| Formula | Space group | Theory | Result |
|---|---|---|---|
| WO3 | Pm-3m | DFT (LDA) | unit cell volume (4 atoms) 53.32 Å³ |
| MgF2 | Pbcn | DFT (r2SCAN) | unit cell volume 128.4 Å³; number of formula units Z 4 |
| triclinic Rh₄Ru₃Cr₂ | P1̄, No. 2 | DFT (r2SCAN) | unit cell volume (Z = 2) 242.1 Å³ |
| Au2CSe | P-1 | r²SCAN+rVV10 | unit cell volume (80 atoms) 1449 Å³ |
| monoclinic BiCuLi₂S₄ | Pc, No. 7 | PET-MAD-S 1.6 (machine-learned potential) | unit cell volume 351.0 Å³; number of formula units Z 2 |
| monoclinic WHfO₄ | P2₁/c, No. 14 | DFT (LDA) | unit cell volume (12 atoms) 137.9 Å³ |
| trigonal IrSc₂Ba₃O₉ | P3̄m1, No. 164 | DFT (r2SCAN) | unit cell volume 208.5 Å³; number of atoms in the cell 15 |
| cubic Cd₂Ca₆N | Fm3̄m, No. 225 | MACE-MPA-0 (machine-learned potential) | unit cell volume 1040 Å³; number of formula units Z 4 |
| rhombohedral Cr₂TaTiC₄ | R3̄m, No. 166 | DFT (PBEsol) | unit cell volume (hexagonal axes, 24 atoms) 223.3 Å³ |
| orthorhombic CsCuBF₆ | Cmcm, No. 63 | DFT (r2SCAN) | unit cell volume (Z = 4) 592.9 Å³ |
| GeTiO4 | P63mc | PET-MAD-S 1.6 (machine-learned potential) | unit cell volume 269.7 Å³; number of atoms in the cell 12 |
| GaAlAsSb | R3m | PBE+D3 | unit cell volume (hexagonal axes) 313.6 Å³; number of formula units Z 3; volume per atom 26.14 Å³ |